Computed values

formula & space group & system & theory & remark & result \\
\hline
Sc3Zr3MnSb2 & P-62m & at 2 GPa & PBEsol & - & net magnetization 0.05 μ_B/atom \\
monoclinic MnFeF$_6$ & C2/c & - & r2SCAN+U & - & calculated VBM–CBM gap 1.28 eV \\
monoclinic CsRb$_2$YCl$_6$ & P2$_1$/c & - & r2SCAN+rVV10 & - & zz component of the Cs electric-field-gradient tensor in its principal axis system -5.72 ×10²¹ V/m²; EFG asymmetry parameter η at the Cs site 0.98; Cs NQCC (absolute value) 0.474 MHz; highest ν$_{NQR}$(Cs) 0.091 MHz; zz component of the Rb electric-field-gradient tensor in its principal axis system 3.09 ×10²¹ V/m²; EFG asymmetry parameter η at the Rb site 0.50 \\
monoclinic NaPr$_2$(SO$_4$)$_2$F$_3$ & C2/c & - & r2SCAN & without LO-TO splitting & top zone-centre optical mode 1177 1/cm \\